Calculated properties

Q: What does r2SCAN+rVV10 with HSE06 band edges give for a HfN(100)/orthorhombic CaSnO3(001) Schottky contact (remark: this method failed a lab check: a barrier's change between two metals on one substrate)?
A: The electron injection barrier is 0.04 eV and the hole injection barrier is 4.16 eV.

Task: estimate the r2SCAN+rVV10 with HSE06 band edges result for a ScAl3(100)/cubic BN(100) Schottky contact, lattice match 2 (remark: this method failed a lab check: a barrier's change between two metals on one substrate).
Answer: electron injection barrier 2.21 eV and hole injection barrier 3.58 eV